Compound; Symmetry; Case; Method; Remark; Result
In1 Mg2 N4 P1; Pmn21, #31; N monovacancy (V_N), at (0.21, 0.82, 0.1) on the 4b Wyckoff position; DD-RSH-CAM; -; "E(-/0) - E_VBM 3.56 eV; E_CBM - E(-/0) 0.35 eV"
R-3c GaBO3(10-11) on Fm-3m PbS(100); -; -; r2SCAN+rVV10; -; "ideal work of separation 0.629 J/m2; minimum atom–atom distance between film and substrate 2.15 Å; interface dipole 0.242 eV"
cubic indium antimonide (100) on a hexagonal BaAgSb(10-10) substrate, lattice match 2; -; -; r2SCAN+rVV10; -; "ideal work of separation 0.798 J/m2; minimum atom–atom distance between film and substrate 2.84 Å"
P3 Sb1 Sr6; P21/m, #11; holes; r2SCAN+SOC; The undoped crystal's own electrons and holes change the coefficient by 10 μV/K or more up to 10¹⁸ per cm³ at 900 K, and the second set's often at heavier doping and lower temperature too. Those values hang on the gap, and on giving electrons and holes the same relaxation time. r2SCAN usually makes a gap too narrow. HSE06 gives these bands a gap of 1.28 eV; "thermopower at 300 K for a doping level of 1e+18 cm⁻³ 572 μV K⁻¹; thermopower at 300 K for a doping level of 1e+19 cm⁻³ 374 μV K⁻¹; thermopower at 300 K for a doping level of 1e+20 cm⁻³ 180 μV K⁻¹; thermopower at 300 K for a doping level of 1e+21 cm⁻³ 5 μV K⁻¹"